Crystal, Symmetry, Functional, Remark, Result
Li2MgNa2Te4Zn, Cm, PET-MAD-S 1.6+D3(BJ) (machine-learned potential), -, unit cell volume 521.8 Å³; number of formula units Z 2; volume per atom 26.09 Å³
AgNiPS4, P2_1/m, r2SCAN+rVV10, -, unit cell volume 266.1 Å³; number of formula units Z 2
Y2Zn2Sn, Cmmm, DFT-r2SCAN, -, unit cell volume 223.4 Å³; number of formula units Z 2
Al2K2SSeTe2, C2, PET-OMAD-S (machine-learned potential), -, unit cell volume 496.5 Å³; number of formula units Z 2; volume per atom 31.03 Å³
BaPd3Al2, P6/mmm, DFT-r2SCAN, -, unit cell volume 115.9 Å³; number of atoms in the cell 6; volume per atom 19.31 Å³
spinel Al2S4Zn, -, SevenNet-0+D3(BJ) (machine-learned potential), -, unit cell volume (56 atoms) 991.2 Å³
fcc Cu, -, r2SCAN+SOC, -, unit cell volume 45.93 Å³; number of atoms in the cell 4; volume per atom 11.48 Å³
Nb2O6Sc, P-1, DFT-r2SCAN, -, unit cell volume (18 atoms) 214.0 Å³
BaCa3O4, Pm-3m, PET-OMAD-S (machine-learned potential), -, unit cell volume 126.8 Å³; number of formula units Z 1
Ba4S7SeSn2, P1, DFT-PBEsol, -, unit cell volume 410.7 Å³; number of formula units Z 1
La4In3Sn, I4/mmm, DFT-r2SCAN, -, unit cell volume (16 atoms) 495.2 Å³
AsBa3Na3Sb2, P-62m, DFT-r2SCAN, -, unit cell volume (Z = 1) 306.2 Å³
CsLaO6Sn2, I-42m, DFT-PBE, -, unit cell volume 296.3 Å³; number of formula units Z 2
Ba2FN, P-3m1, DFT-PBEsol, -, unit cell volume (4 atoms) 87.00 Å³
fluorite-type GeO2, -, WC, -, unit cell volume (Z = 4) 112.4 Å³
Li3O4P, I-42m, PET-OMat-S (machine-learned potential), -, unit cell volume 158.1 Å³; number of atoms in the cell 16
MoN6Ti2V3, P3m1, GFN1-xTB (tight binding), doubtful: it relaxed to a cell whose proportions differ from the given one's by over 8%, unit cell volume (Z = 1) 99.89 Å³; volume per atom 8.325 Å³
La2Rh3InGe4, P-4m2, DFT-r2SCAN, -, unit cell volume (Z = 1) 196.8 Å³
B3F11N2O2, C2, r2SCAN+rVV10, -, unit cell volume 436.3 Å³; number of atoms in the cell 36
Po2Rb3Se2Ta, Fmm2, WC, -, unit cell volume (32 atoms) 1268 Å³
Ca2Al3, Cmcm, r2SCAN+rVV10, -, unit cell volume (Z = 4) 486.0 Å³
Cl4S, Cmmm, r2SCAN+rVV10, -, unit cell volume 226.5 Å³; number of atoms in the cell 10
NaLiRh5CuAu4In20, Cm, DFT-r2SCAN, -, unit cell volume 1372 Å³; number of atoms in the cell 64; volume per atom 21.44 Å³
BaLa3Se4, P63/mmc, r2SCAN+rVV10, -, unit cell volume 476.2 Å³; number of formula units Z 2; volume per atom 29.76 Å³
Cl4P3SbZn4, Cm, PET-OMAD-S+D3(BJ) (machine-learned potential), -, unit cell volume 526.4 Å³; number of formula units Z 2; volume per atom 21.93 Å³
delta′-NTi2, -, CHGNet 0.3.0 (machine-learned potential), -, unit cell volume 149.7 Å³; number of atoms in the cell 12
zinc-blende CdTe, F-43m, DFT-PBEsol, -, unit cell volume (8 atoms) 273.2 Å³
CdCuPt2, P4mm, rev-vdW-DF2, -, unit cell volume 62.35 Å³; number of atoms in the cell 4
PtY3Zn2, P4/mmm, DFT-PBEsol, -, unit cell volume 127.8 Å³; number of atoms in the cell 6
MgY2Zn6, P-3m1, DFT-PBEsol, -, unit cell volume 164.0 Å³; number of formula units Z 1
AgAl3AuSr, P6_3/mmc, DFT-HSE06, -, unit cell volume (12 atoms) 241.5 Å³
Ba2Cu2CoO2S2, I4/mmm, DFT-PBEsol, -, unit cell volume (Z = 2) 294.3 Å³